Simulation summary

orthorhombic Sr2ZnSiS5 in Pbca
functional: r2SCAN meta-GGA
density: 3.43 g/cm³
cohesive energy: 4.32 eV/atom

CaAu6Al in P4/mmm
functional: r2SCAN meta-GGA
remark: elastically unstable
density: 12.9 g/cm³

melt-quenched amorphous 68.4HfO2·17.8Ta2O5·13.8Al2O3
functional: r2SCAN+rVV10
remark: a learned potential made the glass
density: 7.985 g/cm³
Young's modulus: 132.417 GPa
mean coordination of the cations: 5.874
mean bond length: 2.023 Å
formation energy: -3.410 eV/atom

hexagonal NaPt2Se3 in P6_3mc
functional: r2SCAN+rVV10
density: 8.10 g/cm³
energy above competing phases: -14 meV/atom
cohesive energy: 4.20 eV/atom

orthorhombic perovskite LaTmO3
functional: HSE06 hybrid DFT
density: 8.05 g/cm³
energy above competing phases: 14 meV/atom

beta-PtO2 in Pnnm
functional: r2SCAN+U
density: 11.73 g/cm³
lab value: PtO2 (P-3m1): density = 10.2 g/cm³

Ca2MgGa7 in P-4m2
functional: r2SCAN meta-GGA
density: 4.87 g/cm³

monoclinic K2Zn2ZrS5 in C2/m
functional: r2SCAN meta-GGA
density: 3.25 g/cm³
energy above competing phases: 30 meV/atom
cohesive energy: 3.91 eV/atom

tetragonal Cs2MnBr4 in I4/mmm
functional: HSE06 hybrid DFT
remark: not the ground state
density: 3.992 g/cm³
mean distance to the nearest neighbour: 2.984 Å
lattice constant a: 5.474 Å
lattice constant c: 17.78 Å
mean distance from the Br site to its first shell of neighbours: 2.716 Å
lab value: Cs2MnBr4 (orthorhombic, Pnma): density = 3.81 g/cm³ (flotation)

trigonal LaMnNbO6 in P312
functional: HSE06 hybrid DFT
density: 5.420 g/cm³
mean distance to the nearest neighbour: 1.963 Å
lattice constant a: 5.109 Å
lattice constant c: 5.189 Å
mean distance from the Nb site to its 6 nearest neighbours: 1.972 Å

Ti3LiAl2 in Cmmm
functional: r2SCAN meta-GGA
density: 3.518 g/cm³
mean distance to the nearest neighbour: 2.819 Å
lattice constant a: 4.020 Å
lattice constant b: 12.12 Å
lattice constant c: 3.962 Å
mean distance from the Li site to its 12 nearest neighbours: 2.837 Å

a-W64Ta24Cu12
functional: r2SCAN meta-GGA
remark: a learned potential made the glass
density: 17.073 g/cm³
mean coordination: 12.664
mean bond length: 2.876 Å
formation energy: 0.346 eV/atom

Mg2CoO4 in Cmmm
functional: r2SCAN+U
density: 4.04 g/cm³
energy above competing phases: 22 meV/atom

orthorhombic TaFeSi2 in Cmce, NM calculation
functional: r2SCAN meta-GGA
density: 9.46 g/cm³
cohesive energy: 5.92 eV/atom
states at Fermi level: 0.512 per eV per atom

orthorhombic CaPu2F11 in Ibam
functional: r2SCAN+U
density: 5.25 g/cm³

hexagonal Zr2N2Po in P6_3/mmc
functional: HSE06 hybrid DFT
density: 8.11 g/cm³
energy above competing phases: 66 meV/atom